Simulation summary

orthorhombic PSCl (Ama2) / r2SCAN+D4 / volume of the unit cell: 330.0 Å³ / number of formula units Z: 4 / volume per atom: 27.50 Å³
trigonal AgC₂N₃ (P3₁21) / r2SCAN+rVV10 / volume of the unit cell (Z = 3): 240.3 Å³
hexagonal ZnRbCO₃F (P6̄m2) / PBE+D3 / volume of the unit cell (Z = 1): 96.59 Å³
hexagonal CuSrGe (P6̄m2) / mBEEF / volume of the unit cell (Z = 1): 71.28 Å³
trigonal Hf₂CN₄ (P3̄m1) / r²SCAN / volume of the unit cell (7 atoms): 86.03 Å³ / volume per atom: 12.29 Å³
hexagonal PtCu₆Rh (P6̄m2) / r²SCAN / volume of the unit cell (8 atoms): 98.59 Å³
rhombohedral Bi₂ZnK₄ (R3̄m) / PET-OMAD-S (machine-learned potential) / volume of the unit cell (hexagonal axes, 21 atoms): 910.6 Å³
3R-ZrCl₂ / r2SCAN+D3 / volume of the unit cell (hexagonal axes): 192.7 Å³ / number of atoms in the cell: 9
ScTiN2 (Fd-3m) / r²SCAN / volume of the unit cell (64 atoms): 659.2 Å³
trigonal RhNaTe₂ (P3̄m1) / r²SCAN / volume of the unit cell: 100.4 Å³ / number of formula units Z: 1
trigonal TaSiC₂ (P3m1) / GGA-PBE / volume of the unit cell (4 atoms): 49.89 Å³
rhombohedral Y₅C (R3̄m) / r²SCAN / volume of the unit cell (hexagonal axes): 513.2 Å³ / number of formula units Z: 3
orthorhombic SiSe2 (Ibam) / RPBE (remark: it relaxed far from the starting structure) / volume of the unit cell (12 atoms): 575.8 Å³
orthorhombic ordered Zr₀.₅Ti₀.₅O₂ (Pmmn) / rigid-ion Morse (force field) / volume of the unit cell: 136.5 Å³ / number of atoms in the cell: 12
tetragonal ZnCaSe₂ (I4̄2d) / WC / volume of the unit cell (16 atoms): 399.8 Å³
hexagonal CuScGe (P6̄2m) / r2SCAN+rVV10 / volume of the unit cell (9 atoms): 143.4 Å³